First-principles data

CsCl-type NdCd (111)/fcc Pd (111)
functional: r2SCAN+rVV10
ideal work of separation (W_sep): 3.75 J m⁻²
closest atomic contact across the interface: 2.67 Å
work function difference (NdCd minus Pd): -2.73 eV